C6H6CuN2O4 [C2/c, #15] by r2SCAN+rVV10 -> occupation n_2p per N atom 3.2, VBM-referenced center of mass of the occupied N 2p partial DOS -5.47 eV, occupation n_1s per H atom 0.7, VBM-referenced center of mass of the occupied H 1s partial DOS -6.58 eV